Simulation summary

BaBiSb in No. 11 | r2SCAN+rVV10 | average Ba Bader charge 1.25 e | average Bi Bader charge -0.52 e | average Sb Bader charge -0.73 e
Zr4GaSi in No. 124 | r²SCAN | ħω_p (intraband, unscreened) 3.64 eV | smallest eigenvalue of the unscreened plasma frequency tensor 3.24 eV | energy of the lowest plasmon mode 17.09 eV | solar energy absorption of an opaque layer 44 % | T_lum (film thickness 10 nm) 26 % | bandwidth of hyperbolic dispersion 0.00 eV
Y2Pt2Si3 in No. 63 | r²SCAN | real part of the dielectric function at 633 nm 6.4 | imaginary part of the dielectric constant at a wavelength of 633 nm 19
Sc3Ir2Sn3 in No. 189 | r²SCAN | average Sc Bader charge 1.57 e | average Ir Bader charge -1.79 e | average Sn Bader charge -0.37 e
orthorhombic Sr2Ge in No. 62, p-type conduction | r2SCAN + spin-orbit coupling (remark: The undoped crystal's own electrons and holes change the coefficient by 10 μV/K or more up to 10¹⁸ per cm³ at 600 K and up to 10¹⁹ at 900 K, and the second set's often at heavier doping and lower temperature too. Those values, of which some even have their sign reversed, hang on the gap, and on giving electrons and holes the same relaxation time. r2SCAN usually makes a gap too narrow) | (PF/τ)_max (300 K) 11 ×10¹⁰ W/(m K² s) | (PF/τ)_max (600 K) 19 ×10¹⁰ W/(m K² s) | (PF/τ)_max (900 K) 24 ×10¹⁰ W/(m K² s)
BaxCa1−xWO4 (x = 0.35) in No. 15, randomly mixed alloy | HSE | computed VBM–CBM gap 5.89 eV
Sn2MnSe3S3 in No. 8 | rVV10 | bulk modulus K 35 GPa
Ba3PtSe2 in No. 71 | r2SCAN+rVV10 | shortest Ba–Pt distance 3.21 Å | shortest Ba–Se distance 3.27 Å
Ti2MoNi in No. 123 | rev-vdW-DF2 (remark: without LO-TO splitting) | highest Γ-point phonon frequency 307 cm^-1
MgZnAl in P-62m | r²SCAN | mean atomic volume 17.5 Å³/atom
La2Ni2O5 in C2/c, at 4 GPa | GGA-PBEsol | computed VBM–CBM gap 0.00 eV
AgBi4F13 in I-4, F vacancy, site 8g at 0.07 0.36 0.89 | r2SCAN with HSE06 band edges (remark: further charges may be stable) | (+/−) charge transition level above the VBM 3.78 eV | (+/−) charge transition level below the CBM 1.88 eV
MnPdAuAl in No. 216 | r2SCAN + spin-orbit coupling | spin part of the magnetisation 0.84 T
ordered Sn0.5Ge0.125Si0.375 in No. 160, substitutional In on the Sn site (In_Sn) (site 1 of 4), 1 in 16 | HSE12 | density of electronic states g(E) within roughly 0.4 eV on either side of the Fermi level 0.097 states/eV per atom
Ba2Pt4AgBi3 in No. 115 | r2SCAN+rVV10 | electric field gradient Vzz at Ba -1.42 ×10²¹ V/m² | absolute value of the nuclear quadrupole coupling constant of barium 8.13 MHz | highest Ba NQR frequency 4.11 MHz | electric field gradient Vzz at Ag 5.30 ×10²¹ V/m² | asymmetry parameter η of the Ag EFG tensor 0.00
Cu6ZnGe in P-6m2 | r²SCAN | (1/ρ)(dρ/dT) at 300 K 0.36 % per K | electrical resistivity at 77 K 1.2 micro-ohm cm | 8 nm wire resistivity at 300 K along the best of three axes 12 micro-ohm cm | electronic mean free path λ at T = 300 K weighted by contribution to the current 14 nm | Drude relaxation time at 300 K 14 fs | electronic part of the thermal conductivity at 300 K derived from the electrical resistivity via the W–F law 100 W m⁻¹ K⁻¹